First-principles data

We ran DFT-PBEsol on ordered Ta0.5Nb0.5Mo (No. 123) and found that its lowest ω_opt(Γ) (< 0 if imaginary) is 119.9 cm^-1, its mean linear expansion coefficient α at 300 K is 5.497 10⁻⁶/K, its CTE perpendicular to c at 300 K is 5.601 10⁻⁶/K, its linear expansion coefficient α∥c at 300 K is 5.288 10⁻⁶/K, its macroscopic Grüneisen parameter at 300 K is 1.653 and its constant-pressure heat capacity at 300 K is 47.90 J/(mol K). We ran DFT-PBEsol on α-rhombohedral elemental boron (B) (at 10 GPa) and found that its lowest ω_opt(Γ) (< 0 if imaginary) is 488.2 cm^-1, its mean linear expansion coefficient α at 300 K is 2.720 10⁻⁶/K, its CTE perpendicular to c at 300 K is 2.894 10⁻⁶/K, its linear expansion coefficient α∥c at 300 K is 2.371 10⁻⁶/K, its macroscopic Grüneisen parameter at 300 K is 0.831 and its constant-pressure heat capacity at 300 K is 10.38 J/(mol K). In experiments on B (phase not stated) at ambient pressure, the heat capacity is 2.65 cal/(mol K) (298.16 K, crystalline, low-temperature calorimetry). In experiments on B (β, R-3m) at ambient pressure, the linear thermal expansion coefficient is 5 10⁻⁶/K (273 to 373 K) and the Grüneisen parameter is 1 (high-temperature limit, thermal expansion data). When ordered Si0.5Sn0.5 (No. 58) is calculated with PET-OMAD-S (machine-learned potential), the lowest ω_opt(Γ) (< 0 if imaginary) is 44.38 cm^-1, the mean linear expansion coefficient α at 300 K is 4.029 10⁻⁶/K, the macroscopic Grüneisen parameter at 300 K is 0.502, the constant-pressure heat capacity at 300 K is 22.48 J/(mol K) and the S at 298.15 K is 32.56 J/(mol K). We ran DFT-PBEsol on ordered In0.8Al0.2P (No. 119) and found that its lowest ω_opt(Γ) (< 0 if imaginary) is 56.01 cm^-1, its mean linear expansion coefficient α at 300 K is 3.443 10⁻⁶/K, its macroscopic Grüneisen parameter at 300 K is 0.478, its constant-pressure heat capacity at 300 K is 44.60 J/(mol K) and its S at 298.15 K is 61.64 J/(mol K). When AlCuNiZr (No. 216) is calculated with PET-OMAD-S (machine-learned potential), the lowest ω_opt(Γ) (< 0 if imaginary) is 114.4 cm^-1, the mean linear expansion coefficient α at 300 K is 12.96 10⁻⁶/K, the macroscopic Grüneisen parameter at 300 K is 1.993, the constant-pressure heat capacity at 300 K is 95.56 J/(mol K) and the S at 298.15 K is 134.48 J/(mol K). We ran DFT-PBEsol on CdHgTe2 (I-42d) and found that its lowest ω_opt(Γ) (< 0 if imaginary) is 24.36 cm^-1, its macroscopic Grüneisen parameter at 300 K is 0.509, its constant-pressure heat capacity at 300 K is 97.92 J/(mol K) and its S at 298.15 K is 202.08 J/(mol K). We ran DFT (r2SCAN) on post-perovskite calcium metastannate (CaSnO3) and found that its lowest ω_opt(Γ) (< 0 if imaginary) is 90.29 cm^-1, its mean linear expansion coefficient α at 300 K is 8.467 10⁻⁶/K, its macroscopic Grüneisen parameter at 300 K is 1.429, its constant-pressure heat capacity at 300 K is 98.65 J/(mol K) and its S at 298.15 K is 93.30 J/(mol K). In the lab, CaSnO3 (Pnma) shows a standard entropy of 83.7 J/(mol K) (298 K). We ran DFT (r2SCAN) on C2Ga4SSe (No. 82) and found that its lowest ω_opt(Γ) (< 0 if imaginary) is 110.3 cm^-1, its mean linear expansion coefficient α at 300 K is 5.936 10⁻⁶/K, its macroscopic Grüneisen parameter at 300 K is 0.958, its constant-pressure heat capacity at 300 K is 162.72 J/(mol K) and its S at 298.15 K is 187.68 J/(mol K). We ran DFT (r2SCAN) on RuTa2 (No. 139) and found that its lowest ω_opt(Γ) (< 0 if imaginary) is 145.4 cm^-1, its mean linear expansion coefficient α at 300 K is 5.982 10⁻⁶/K, its macroscopic Grüneisen parameter at 300 K is 1.837, its constant-pressure heat capacity at 300 K is 73.98 J/(mol K) and its S at 298.15 K is 108.00 J/(mol K). We ran DFT (r2SCAN) on HfMoTaW (No. 216) and found that its lowest ω_opt(Γ) (< 0 if imaginary) is 155.2 cm^-1, its mean linear expansion coefficient α at 300 K is 6.560 10⁻⁶/K, its macroscopic Grüneisen parameter at 300 K is 1.763, its constant-pressure heat capacity at 300 K is 100.16 J/(mol K) and its S at 298.15 K is 151.04 J/(mol K). We ran DFT-PBEsol on fluorite calcium difluoride (CaF2) (optimized from an Immm cell) and found that its lowest ω_opt(Γ) (< 0 if imaginary) is 249.9 cm^-1, its mean linear expansion coefficient α at 300 K is 19.05 10⁻⁶/K, its macroscopic Grüneisen parameter at 300 K is 1.811, its constant-pressure heat capacity at 300 K is 67.80 J/(mol K) and its S at 298.15 K is 69.66 J/(mol K). In experiments on it, the linear thermal expansion coefficient is 18.9 10⁻⁶/K (fluorite), the Grüneisen parameter is 1.68 (CaF2 structure, thermodynamic), the heat capacity is 66.6 J/(mol K) (Kodak Irtran 3) and the standard entropy is 68.87 J/(mol K) (fluorite, 298 K). We ran DFT-PBEsol on B6MoSc2 (No. 191) and found that its lowest ω_opt(Γ) (< 0 if imaginary) is 265.1 cm^-1, its mean linear expansion coefficient α at 300 K is 5.288 10⁻⁶/K, its macroscopic Grüneisen parameter at 300 K is 1.373, its constant-pressure heat capacity at 300 K is 139.05 J/(mol K) and its S at 298.15 K is 95.94 J/(mol K). When AlNiRuTi (No. 99) is calculated with DFT-PBEsol, the lowest ω_opt(Γ) (< 0 if imaginary) is 171.7 cm^-1, the mean linear expansion coefficient α at 300 K is 8.522 10⁻⁶/K, the CTE perpendicular to c at 300 K is 6.563 10⁻⁶/K, the linear expansion coefficient α∥c at 300 K is 12.44 10⁻⁶/K, the macroscopic Grüneisen parameter at 300 K is 1.765 and the constant-pressure heat capacity at 300 K is 92.48 J/(mol K). When NTi4 (No. 221) is calculated with DFT-PBEsol, the lowest ω_opt(Γ) (< 0 if imaginary) is 194.3 cm^-1, the mean linear expansion coefficient α at 300 K is 5.693 10⁻⁶/K, the macroscopic Grüneisen parameter at 300 K is 1.132, the constant-pressure heat capacity at 300 K is 108.50 J/(mol K) and the S at 298.15 K is 118.45 J/(mol K). When AuAlS2 (C2) is calculated with DFT-PBEsol, the lowest ω_opt(Γ) (< 0 if imaginary) is 49.16 cm^-1, the mean linear expansion coefficient α at 300 K is 9.822 10⁻⁶/K, the macroscopic Grüneisen parameter at 300 K is 0.526, the constant-pressure heat capacity at 300 K is 88.16 J/(mol K) and the S at 298.15 K is 125.76 J/(mol K). We ran DFT (r2SCAN) on Al2B3N5 (No. 44) and found that its lowest ω_opt(Γ) (< 0 if imaginary) is 255.4 cm^-1, its mean linear expansion coefficient α at 300 K is 2.724 10⁻⁶/K, its macroscopic Grüneisen parameter at 300 K is 0.926, its constant-pressure heat capacity at 300 K is 118.0 J/(mol K) and its S at 298.15 K is 66.07 J/(mol K). We ran DFT-PBEsol on Au3Se2TaTe2 (No. 35) and found that its lowest ω_opt(Γ) (< 0 if imaginary) is 34.93 cm^-1, its mean linear expansion coefficient α at 300 K is 9.189 10⁻⁶/K, its macroscopic Grüneisen parameter at 300 K is 0.653, its constant-pressure heat capacity at 300 K is 194.00 J/(mol K) and its S at 298.15 K is 358.96 J/(mol K). We ran DFT-PBEsol on Hf3Te (Pm-3n) and found that its lowest ω_opt(Γ) (< 0 if imaginary) is 77.01 cm^-1, its mean linear expansion coefficient α at 300 K is 12.49 10⁻⁶/K, its macroscopic Grüneisen parameter at 300 K is 2.188, its constant-pressure heat capacity at 300 K is 103.16 J/(mol K) and its S at 298.15 K is 182.72 J/(mol K). When SnTiO3 (P21/m) is calculated with DFT-PBEsol, the lowest ω_opt(Γ) (< 0 if imaginary) is 49.00 cm^-1, the average high-frequency dielectric constant is 6.177, the mean linear expansion coefficient α at 300 K is 11.05 10⁻⁶/K, the macroscopic Grüneisen parameter at 300 K is 0.607, the constant-pressure heat capacity at 300 K is 99.50 J/(mol K) and the S at 298.15 K is 117.45 J/(mol K). When Cd2HgS2Se (No. 119) is calculated with PET-OMAD-S (machine-learned potential), the lowest ω_opt(Γ) (< 0 if imaginary) is 29.98 cm^-1, the mean linear expansion coefficient α at 300 K is 4.097 10⁻⁶/K, the macroscopic Grüneisen parameter at 300 K is 0.453, the constant-pressure heat capacity at 300 K is 141.90 J/(mol K) and the S at 298.15 K is 251.40 J/(mol K). When Cr2V (No. 139) is calculated with DFT (r2SCAN), the lowest ω_opt(Γ) (< 0 if imaginary) is 253.0 cm^-1, the mean linear expansion coefficient α at 300 K is 6.276 10⁻⁶/K, the CTE perpendicular to c at 300 K is 6.275 10⁻⁶/K, the linear expansion coefficient α∥c at 300 K is 6.279 10⁻⁶/K, the macroscopic Grüneisen parameter at 300 K is 1.543 and the constant-pressure heat capacity at 300 K is 66.96 J/(mol K). When Ca3SiO (Imma) is calculated with DFT-PBEsol, the lowest ω_opt(Γ) (< 0 if imaginary) is 13.13 cm^-1, the mean linear expansion coefficient α at 300 K is 13.24 10⁻⁶/K, the macroscopic Grüneisen parameter at 300 K is 1.401, the constant-pressure heat capacity at 300 K is 114.20 J/(mol K) and the S at 298.15 K is 137.90 J/(mol K). When Al2GaP2Sb (No. 44) is calculated with DFT-PBEsol, the lowest ω_opt(Γ) (< 0 if imaginary) is 67.06 cm^-1, the mean linear expansion coefficient α at 300 K is 3.393 10⁻⁶/K, the macroscopic Grüneisen parameter at 300 K is 0.466, the constant-pressure heat capacity at 300 K is 131.46 J/(mol K) and the S at 298.15 K is 165.36 J/(mol K). When Ag2Al3La (No. 191) is calculated with DFT-PBEsol, the lowest ω_opt(Γ) (< 0 if imaginary) is 94.61 cm^-1, the mean linear expansion coefficient α at 300 K is 13.86 10⁻⁶/K, the CTE perpendicular to c at 300 K is 15.11 10⁻⁶/K, the linear expansion coefficient α∥c at 300 K is 11.35 10⁻⁶/K, the macroscopic Grüneisen parameter at 300 K is 1.900 and the constant-pressure heat capacity at 300 K is 144.60 J/(mol K). When TaW (No. 65) is calculated with PET-OMAD-S (machine-learned potential), the lowest ω_opt(Γ) (< 0 if imaginary) is 123.7 cm^-1, the mean linear expansion coefficient α at 300 K is 6.134 10⁻⁶/K, the macroscopic Grüneisen parameter at 300 K is 1.773, the constant-pressure heat capacity at 300 K is 48.42 J/(mol K) and the S at 298.15 K is 72.96 J/(mol K). When B3GaP2Sb2 (No. 35) is calculated with DFT (r2SCAN), the lowest ω_opt(Γ) (< 0 if imaginary) is 105.3 cm^-1, the constant-pressure heat capacity at 300 K is 154.00 J/(mol K) and the S at 298.15 K is 158.88 J/(mol K). We ran PET-OMAD-S (machine-learned potential) on CdO2Sr (No. 166) and found that its lowest ω_opt(Γ) (< 0 if imaginary) is 102.9 cm^-1, its mean linear expansion coefficient α at 300 K is 13.59 10⁻⁶/K, its CTE perpendicular to c at 300 K is 3.745 10⁻⁶/K, its linear expansion coefficient α∥c at 300 K is 33.28 10⁻⁶/K, its macroscopic Grüneisen parameter at 300 K is 1.737 and its constant-pressure heat capacity at 300 K is 90.92 J/(mol K). We ran DFT (r2SCAN) on scandium oxysulphide (Sc2O2S) (No. 164) and found that its lowest ω_opt(Γ) (< 0 if imaginary) is 197.1 cm^-1, its mean linear expansion coefficient α at 300 K is 8.719 10⁻⁶/K, its CTE perpendicular to c at 300 K is 8.198 10⁻⁶/K, its linear expansion coefficient α∥c at 300 K is 9.762 10⁻⁶/K, its macroscopic Grüneisen parameter at 300 K is 1.599 and its constant-pressure heat capacity at 300 K is 101.25 J/(mol K). When EuGe2-type barium silicide (BaSi2) is calculated with DFT-PBEsol, the lowest ω_opt(Γ) (< 0 if imaginary) is 145.3 cm^-1, the mean linear expansion coefficient α at 300 K is 10.51 10⁻⁶/K, the CTE perpendicular to c at 300 K is 12.16 10⁻⁶/K, the linear expansion coefficient α∥c at 300 K is 7.213 10⁻⁶/K, the macroscopic Grüneisen parameter at 300 K is 1.143 and the constant-pressure heat capacity at 300 K is 69.72 J/(mol K). In experiments on BaSi2 (Pnma), the linear thermal expansion coefficient is 8.2 10⁻⁶/K (293 to 923 K). We ran PET-OMAD-S (machine-learned potential) on Sc2InAlN4 (Cmmm) and found that its lowest ω_opt(Γ) (< 0 if imaginary) is 139.9 cm^-1, its mean linear expansion coefficient α at 300 K is 9.857 10⁻⁶/K, its macroscopic Grüneisen parameter at 300 K is 1.978, its constant-pressure heat capacity at 300 K is 159.28 J/(mol K) and its S at 298.15 K is 144.00 J/(mol K). When CdInSbSe (No. 160) is calculated with PET-OMAD-S (machine-learned potential), the lowest ω_opt(Γ) (< 0 if imaginary) is 37.65 cm^-1, the mean linear expansion coefficient α at 300 K is 3.063 10⁻⁶/K, the macroscopic Grüneisen parameter at 300 K is 0.315, the constant-pressure heat capacity at 300 K is 96.68 J/(mol K) and the S at 298.15 K is 173.32 J/(mol K). We ran DFT-PBEsol on silver sesquioxide (Ag2O3) (No. 43) and found that its lowest ω_opt(Γ) (< 0 if imaginary) is 104.5 cm^-1, its mean linear expansion coefficient α at 300 K is 6.640 10⁻⁶/K, its macroscopic Grüneisen parameter at 300 K is 0.599, its constant-pressure heat capacity at 300 K is 98.15 J/(mol K) and its S at 298.15 K is 105.55 J/(mol K).